formula  symmetry  functional  remark  result
antifluorite Rb2S  Fm-3m  GGA-PBEsol  -  conventional cell volume 451.8 Å³; number of formula units Z 4
ordered Cd₀.₈Hg₀.₂S  I4̄m2  GGA-PBE  -  conventional cell volume (20 atoms) 525.5 Å³
Ba-Au-Zn compound Ba₄AuZn  P4/mmm  optPBE-vdW  -  conventional cell volume (6 atoms) 253.9 Å³
Ti₂Nb₂CN₃  P4mm  HSEsol  -  conventional cell volume (Z = 1) 79.44 Å³
GdMo4C4  I4/m  r2SCAN meta-GGA  -  conventional cell volume (18 atoms) 229.3 Å³; volume per atom 12.74 Å³
C₈H₆N₂O₂S₄  P1̄  rVV10  -  conventional cell volume (Z = 1) 267.3 Å³
ordered Sn₁.₅Ge₁.₅N₄  R3  r2SCAN meta-GGA  -  conventional cell volume (hexagonal axes) 550.8 Å³; number of atoms in the cell 42; volume per atom 13.11 Å³
MoNb₇N₈ (molybdenum niobium nitride)  P2/m  GGA-PBEsol  -  conventional cell volume 166.7 Å³; number of formula units Z 1; volume per atom 10.42 Å³
Zr2Si  I4/mcm  HSE06 hybrid DFT  -  conventional cell volume (Z = 4) 231.2 Å³
CdCu₃O₄ (cadmium copper oxide)  P3m1  PBE+U  doubtful  conventional cell volume 103.0 Å³; number of formula units Z 1
Ge3Si  R3m  GGA-PBE  -  conventional cell volume (hexagonal axes, 12 atoms) 274.7 Å³
Fe4GaAl5  Pmmm  r2SCAN meta-GGA  -  conventional cell volume 129.4 Å³; number of formula units Z 1
Ag₃AlB₈ (silver aluminum boride)  P6/mmm  HSE06 hybrid DFT  -  conventional cell volume (12 atoms) 120.2 Å³
ordered SnSe₁.₇₅S₀.₂₅  R3m  PET-OMAD-S (machine-learned potential)  -  conventional cell volume (hexagonal axes, 36 atoms) 922.2 Å³
Sc-Al compound Sc₂Al₃  P4/m  PET-MAD-S 1.6 (machine-learned potential)  -  conventional cell volume 186.9 Å³; number of atoms in the cell 10
GaMoTe₂ (gallium molybdenum telluride)  C2/m  r²SCAN+rVV10  -  conventional cell volume 4383 Å³; number of atoms in the cell 144; volume per atom 30.44 Å³
RuV₃O₈ (ruthenium vanadium oxide)  Pmmm  PET-OMat-S (machine-learned potential)  doubtful: it relaxed to a cell whose proportions differ from the given one's by over 8%  conventional cell volume 125.3 Å³; number of atoms in the cell 12
Hf-Zr-Zn-Ga compound HfZrZnGa  F222  GGA-PBEsol  -  conventional cell volume (Z = 4) 283.0 Å³
Mg-Ta-Ni compound MgTaNi₂  P4/mmm  r2SCAN meta-GGA  -  conventional cell volume 55.56 Å³; number of formula units Z 1
Sn₃P₄ (tin phosphide)  P4̄3m  r2SCAN meta-GGA  -  conventional cell volume (7 atoms) 176.9 Å³; volume per atom 25.27 Å³
Cs-Mn-Bi compound CsMnBi  P4/nmm  r²SCAN+rVV10  -  conventional cell volume (6 atoms) 210.8 Å³; volume per atom 35.14 Å³
LaPdAl₄Ge₂ (lanthanum palladium aluminum germanide)  R3̄m  SevenNet-l3i5 (machine-learned potential)  -  conventional cell volume (hexagonal axes, 24 atoms) 499.5 Å³; volume per atom 20.81 Å³
cesium silver antimony bromide double perovskite  -  r²SCAN+rVV10  -  conventional cell volume 1380 Å³; number of atoms in the cell 40; volume per atom 34.49 Å³
Ti5Ga2C3  R-3m  r2SCAN meta-GGA  -  conventional cell volume (hexagonal axes, Z = 3) 388.2 Å³; volume per atom 12.94 Å³
WAsO₅  Pnma  SevenNet-l3i5 (machine-learned potential)  -  conventional cell volume 449.3 Å³; number of formula units Z 4; volume per atom 16.05 Å³
Li₂BiAsO₆  P4/m  DFT-LDA  -  conventional cell volume 106.9 Å³; number of atoms in the cell 10
InS (indium monosulfide)  Cmcm  GGA-PBEsol  -  conventional cell volume (8 atoms) 174.8 Å³
Hf₂Pt₂AlSb (hafnium platinum aluminum antimonide)  I4̄2d  revPBE0  -  conventional cell volume (24 atoms) 495.1 Å³
Ni₂Ge (dinickel germanide)  Pmmn  r2SCAN meta-GGA  -  conventional cell volume 70.48 Å³; number of formula units Z 2; volume per atom 11.75 Å³
Pd-Pt-Au-Ag compound Pd₂Pt₅Au₃Ag  Cm  GGA-PBEsol  -  conventional cell volume (22 atoms) 344.5 Å³
Au3TaTe4  P-43m  r2SCAN meta-GGA  -  conventional cell volume (Z = 1) 248.5 Å³
MgVO3  R-3  r2SCAN meta-GGA  -  conventional cell volume (hexagonal axes) 299.4 Å³; number of atoms in the cell 30